1. Ba3SrC8 [C2]: HSE06 (remark: doubtful: it includes the strain energy of another functional's geometry) alloy formation enthalpy from the C2/c parent compounds BaC2 and SrC2 3.902 meV atom⁻¹